DFT results

TiVZn in P21/m by DFT-r2SCAN -> titanium 3d density of states at the Fermi energy per eV per titanium atom 0.64, vanadium 3d density of states at the Fermi energy per eV per vanadium atom 0.49, zinc 3d density of states at the Fermi energy per eV per zinc atom 0.011
AuInSn in P42/mmc by DFT-HSE06 -> enthalpy of formation -0.17 eV per atom
Sr2BiSbO6 in C2/m, holes by HSE06 + SOC -> Seebeck coefficient α for a doping density of 1e+18/cm³ at 300 K 601 uV/K, Seebeck coefficient α for a doping density of 1e+19/cm³ at 300 K 403 uV/K, Seebeck coefficient α for a doping density of 1e+20/cm³ at 300 K 213 uV/K, Seebeck coefficient α for a doping density of 1e+21/cm³ at 300 K 58 uV/K
Tb2Ni2In in Cmmm by DFT-r2SCAN -> lightness (L*) 78, CIELAB red-green coordinate a* 2, b* coordinate in CIELAB colour space 3, colour coordinate C* (CIELAB) 4
YRh4CuGa2 in P4/mmm by DFT-r2SCAN -> Vzz at the Y nucleus 1.23 ×10²¹ V/m², ηQ(Y) 0.00, Vzz at the Rh nucleus -2.57 ×10²¹ V/m², ηQ(Rh) 0.52, Vzz at the Cu nucleus 1.06 ×10²¹ V/m², ηQ(Cu) 0.00
MgSc3GeN5 in P2/m by DFT-r2SCAN -> enthalpy of formation -1.52 eV per atom
P63/mmc Li3As(0001) on a R-3m Sb2Te2Se(0001) substrate by r²SCAN+rVV10 -> work per unit area to separate the interface into two free surfaces 0.46 J/m2, minimum interfacial distance 3.13 Å, interfacial dipole -1.19 eV
P4mm PbTiO3(210) on Fm-3m SrS(100) by r²SCAN+rVV10 with HSE06 band edges -> valence-band edge of PbTiO3 above that of SrS -0.34 eV, conduction-band edge of PbTiO3 above that of SrS -0.90 eV